DFT results

* LaCu2Ag3 (P6/mmm): PBEsol unit cell volume (Z = 1) 110.3 Å³, volume per atom 18.38 Å³
* LiPtF6 (R-3): revTPSS unit cell volume (hexagonal axes, 24 atoms) 305.6 Å³, volume per atom 12.74 Å³